Computed values

When CdSe in P63/mmc is calculated with WC, the cell volume is 90.78 Å³, the number of atoms in the cell is 4 and the volume per atom is 22.70 Å³.
We ran GGA-PBE on Cd4PTe2Br in Pmm2 and found that its unit cell volume (8 atoms) is 272.3 Å³.
We ran r²SCANh on Li2MgGeO4 in Pmn21 and found that its unit cell volume is 170.2 Å³ and its number of atoms in the cell is 16.
When Ga2InAl3Te4S4 in Pm is calculated with GGA-PBE, the unit-cell volume is 364.9 Å³ and the number of formula units Z is 1.
We ran optB88-vdW on chalcopyrite AlLiTe2 and found that its volume of the conventional unit cell is 484.2 Å³ and its number of formula units Z is 4.
We ran GGA-PBEsol on TaGaO4 in Cmmm and found that its volume of the conventional unit cell is 130.9 Å³ and its number of formula units Z is 2.
When AlNb2C MAX phase in P6_3/mmc is calculated with PBE+D3, the unit-cell volume (Z = 2) is 113.8 Å³.
We ran r²SCAN on Sc3Zn2Cd in P4/mmm and found that its unit cell volume (Z = 1) is 117.4 Å³ and its volume per atom is 19.56 Å³.